Sc3NiAu2Zn3 in P-62m by DFT (r2SCAN) → distance between the nearest nickel and zinc atoms 2.48 Å, distance between the nearest gold and zinc atoms 2.72 Å, distance between the nearest scandium and nickel atoms 2.72 Å
Sc5Fe4Cu in P4/mmm by hybrid DFT (HSE06) (remark: doubtful: the cell isn't fully relaxed) → E_form -0.06 eV atom⁻¹